Calculated properties

* FePd7 (space group Fm-3m): LDA frequency of the lowest Γ-point optical mode (negative values denote imaginary frequencies) 74.27 cm⁻¹
* TiZnIn2 (space group P4/mmm), on the lattice of ScZnIn2: WC density of states within about 0.2 eV of the Fermi energy 0.431 states/eV per atom